First-principles data

Ir₁₀CoNi [I4/mmm] by DFT-PBEsol -> E_mix (ref. Ir₅Ni and Ir₅Co, both P4/mmm) 5.713 meV/atom, Poisson's ratio (Hill) 0.246, polycrystalline longitudinal sound velocity 5.527 km s⁻¹, shear sound speed (polycrystalline) 3.208 km s⁻¹, Debye temperature (elastic) 445.2 K